formula & symmetry & theory & result \\
\hline
FeCsSe$_{2}$ & Immm & DFT (PBE) & cell volume V (Z = 4) 534.2 Å³ \\
NiCo2FeSe8 & P-1 & r2SCAN+rVV10 & unit cell volume (12 atoms) 202.2 Å³ \\
MoZn$_{2}$YO$_{6}$ & P1 & DFT (r2SCAN) & conventional cell volume 971.2 Å³; number of formula units Z 8 \\
InNi$_{4}$Sb & F$\bar{4}$3m & vdW-DF-cx & cell volume V 336.2 Å³; number of formula units Z 4 \\
Ta$_{2}$SrRb$_{2}$O$_{7}$ & I4/mmm & PBE0 & conventional cell volume 362.2 Å³; number of formula units Z 2 \\
TlTc$_{2}$Zr$_{3}$ & P4/mmm & DFT (r2SCAN) & unit-cell volume (6 atoms) 116.5 Å³ \\
LiMgBN2 & I-4m2 & rev-vdW-DF2 & unit cell volume 127.2 Å³; number of formula units Z 2 \\
ordered Al$_{0.5}$In$_{0.5}$N & Pmc2$_{1}$ & DFT (PBEsol) & cell volume V 101.8 Å³; number of atoms in the cell 8 \\
MgCdAgInS4 & Cm & DFT (PBEsol) & volume of the unit cell (Z = 2) 379.7 Å³; volume per atom 23.73 Å³ \\
ordered Sc$_{0.75}$In$_{0.25}$N & Pmmm & PET-MAD-S 1.6 (machine-learned potential) & volume of the unit cell (8 atoms) 93.11 Å³ \\
AgYSrF$_{6}$ & P$\bar{3}$1c & DFT (r2SCAN) & cell volume 317.3 Å³; number of atoms in the cell 18 \\
CsRbAuCl & R3m & SCAN+rVV10 & unit cell volume (hexagonal axes) 485.4 Å³; number of formula units Z 3 \\
MoWNaO$_{6}$ & F$\bar{4}$3m & DFT (PBE) & volume of the conventional unit cell (Z = 4) 459.4 Å³; volume per atom 12.76 Å³ \\
CuRuZr$_{4}$ & Cmmm & HISS & cell volume V 230.1 Å³; number of formula units Z 2; volume per atom 19.18 Å³ \\
TaNbCN & Cm & LAK & cell volume (Z = 6) 270.5 Å³ \\
CdPt$_{5}$P & P4/mmm & hybrid DFT (HSE06) & unit cell volume 109.1 Å³; number of formula units Z 1 \\
Ru$_{3}$Si$_{2}$ & P$\bar{6}$m2 & r2SCAN+rVV10 & unit cell volume (5 atoms) 72.69 Å³; volume per atom 14.54 Å³ \\
diamond cubic Si & Fd$\bar{3}$m & optB88-vdW & unit cell volume (8 atoms) 168.4 Å³ \\
InB$_{2}$N$_{3}$ & Cmcm & r2SCAN+rVV10 & cell volume V (Z = 4) 244.6 Å³ \\
Al$_{3}$NiMg & P2$_{1}$/m & DFT (r2SCAN) & unit-cell volume (10 atoms) 161.6 Å³ \\
MgCd3S4 & R3m & hybrid DFT (HSE06) & unit cell volume (hexagonal axes) 595.2 Å³; number of atoms in the cell 24 \\
HfZr2S6 & P-3m1 & PET-MAD-S 1.6 (machine-learned potential) & unit cell volume (Z = 1) 174.1 Å³ \\
La2PtSe & R-3m & DFT (PBEsol) & unit cell volume (hexagonal axes) 328.8 Å³; number of formula units Z 3 \\
KRbMg2Bi2 & P4mm & PET-OMat-S (machine-learned potential) & volume of the conventional unit cell (6 atoms) 216.5 Å³ \\
CuAgZr & P$\bar{6}$m2 & r2SCAN+rVV10 & unit cell volume (3 atoms) 50.02 Å³ \\
Lu$_{3}$Li$_{3}$Te$_{2}$O$_{12}$ & R3 & hybrid DFT (HSE06) & unit cell volume (hexagonal axes) 702.0 Å³; number of atoms in the cell 60 \\
Ta2W3N5 & P-6m2 & PET-OMat-S (machine-learned potential) & volume of the conventional unit cell 106.2 Å³; number of atoms in the cell 10 \\
ZrICl$_{4}$ & C2 & optB86b-vdW & cell volume 785.3 Å³; number of atoms in the cell 24 \\
PdF$_{3}$ & R$\bar{3}$c & DFT (r2SCAN) & unit cell volume (hexagonal axes, Z = 6) 309.1 Å³; volume per atom 12.88 Å³ \\
BaSrB2O5 & I4/mcm & DFT (r2SCAN) & volume of the unit cell 455.8 Å³; number of formula units Z 4; volume per atom 12.66 Å³ \\
TiSiO$_{4}$ & I4$_{1}$/amd & PET-OMAD-S (machine-learned potential) & volume of the conventional unit cell 232.2 Å³; number of formula units Z 4 \\
Fe$_{9}$Zr$_{2}$Hf & R$\bar{3}$m & DFT (r2SCAN) & volume of the conventional unit cell (hexagonal axes, 36 atoms) 509.9 Å³; volume per atom 14.16 Å³ \\